Task: estimate the DFT (r2SCAN) result for PtNi2Co5 in Pmmn.
Answer: theoretical VBM–CBM gap 0.0 eV

Q: What does DFT (r2SCAN) give for Tl2CsF7 in Cmmm?
A: The mean atoms-in-molecules (AIM) charge on Cs is 0.95 e, the mean atoms-in-molecules (AIM) charge on Tl is 1.99 e and the mean atoms-in-molecules (AIM) charge on F is -0.70 e.